Ir$_3$In$_4$ [R$\bar{3}$m]
functional: PET-OMat-S (machine-learned potential)
cell volume (hexagonal axes, 21 atoms): 400.3 Å³
volume per atom: 19.06 Å³

TlAgOsCl$_6$ [C2]
functional: r2SCAN+rVV10
cell volume (Z = 2): 484.9 Å³

RbCoO$_6$Br [P312]
functional: r2SCAN meta-GGA
cell volume: 129.1 Å³
number of atoms in the cell: 9

Mo$_2$WIr$_3$AlGe$_2$ [Pm]
functional: GGA-PBEsol
cell volume: 133.0 Å³
number of formula units Z: 1

VOCl [Pmmn]
functional: r2SCAN+U+rVV10
cell volume: 98.34 Å³
number of atoms in the cell: 6
volume per atom: 16.39 Å³

Ca$_2$YAgHg$_2$O$_6$ [P2$_1$/m]
functional: r2SCAN meta-GGA
cell volume (24 atoms): 408.2 Å³

WSe3 [P4/nmm]
functional: GGA-PBEsol
cell volume: 267.9 Å³
number of formula units Z: 2

Ge$_3$SiO$_8$ [P3$_2$21]
functional: r2SCAN meta-GGA
cell volume: 479.5 Å³
number of formula units Z: 3

ZrNiAuIn [F$\bar{4}$3m]
functional: r2SCAN meta-GGA
cell volume: 280.3 Å³
number of atoms in the cell: 16
volume per atom: 17.52 Å³

Zr$_2$AlN [P6$_3$/mmc]
functional: r2SCAN meta-GGA
cell volume (Z = 2): 131.2 Å³

Sn$_2$ScTaO$_6$ [Fm$\bar{3}$m]
functional: r2SCAN meta-GGA
cell volume: 534.6 Å³
number of formula units Z: 4

Na2HfTeO6 [R-3]
functional: GGA-PBEsol
cell volume (hexagonal axes): 357.9 Å³
number of atoms in the cell: 30

Ba$_4$ZrTiSn$_2$O$_{12}$ [I4/mmm]
functional: SevenNet-l3i5 (machine-learned potential)
cell volume: 577.1 Å³
number of atoms in the cell: 40

AuAl5S8 [F-43m]
functional: AM05
cell volume: 1036 Å³
number of atoms in the cell: 56

Ga$_2$Al$_2$As$_3$P [Fmm2]
functional: r2SCAN meta-GGA
cell volume: 710.1 Å³
number of formula units Z: 4

TlSbO4 [Cmmm]
functional: r2SCAN+rVV10
cell volume (12 atoms): 156.8 Å³

Y$_2$ScInN$_4$ [C2]
functional: HSE06 hybrid DFT
cell volume: 423.9 Å³
number of atoms in the cell: 32

Pd4Cd5 [I4/mmm]
functional: r2SCAN meta-GGA
cell volume (Z = 2): 315.5 Å³

LaRhGe$_2$ [Cmcm]
functional: r2SCAN meta-GGA
cell volume: 330.9 Å³
number of atoms in the cell: 16

Ag$_5$S$_3$ [Cmcm]
functional: r2SCAN+rVV10
cell volume: 1895 Å³
number of atoms in the cell: 96

MgRhPdSb [F$\bar{4}$3m]
functional: r2SCAN meta-GGA
cell volume: 261.4 Å³
number of formula units Z: 4

WMoGe$_2$Si$_2$ [Amm2]
functional: GGA-PBE
cell volume: 174.2 Å³
number of atoms in the cell: 12
volume per atom: 14.51 Å³

Rb$_2$CaSiO$_4$ [Pca2$_1$]
functional: r2SCAN meta-GGA
cell volume (Z = 8): 1131 Å³
volume per atom: 17.67 Å³

InVP2Cl2 [Amm2]
functional: PBE+D3(BJ)
cell volume (12 atoms): 282.9 Å³
volume per atom: 23.58 Å³

cesium thallium trichloride [Pm$\bar{3}$m]
functional: MACE-MPA-0 (machine-learned potential)
cell volume: 176.1 Å³
number of formula units Z: 1
volume per atom: 35.23 Å³

Hf$_6$C$_5$N [P$\bar{3}$m1]
functional: GGA-PBEsol
cell volume: 145.0 Å³
number of formula units Z: 1

C3H5ClN2S [P21/c]
functional: MACE-MPA-0+D3(BJ) (machine-learned potential)
remark: doubtful: it relaxed to a cell whose proportions differ from the given one's by over 8%
cell volume (Z = 4): 612.5 Å³

EuIn$_{14}$SiTe$_8$Se$_{16}$ [P1]
functional: r2SCAN+rVV10
cell volume: 1336 Å³
number of formula units Z: 1
volume per atom: 33.41 Å³

MoPt$_2$ [I4/mmm]
functional: r2SCAN+SOC
cell volume (Z = 2): 91.16 Å³

FrGdCuS$_3$ [Cmcm]
functional: r2SCAN+rVV10
cell volume (24 atoms): 649.2 Å³

magnesium sulphate [I$\bar{4}$]
functional: DFT-LDA
cell volume: 197.8 Å³
number of atoms in the cell: 12

NaLi$_2$CeSb$_2$ [P$\bar{3}$m1]
functional: r2SCAN meta-GGA
cell volume (Z = 1): 145.7 Å³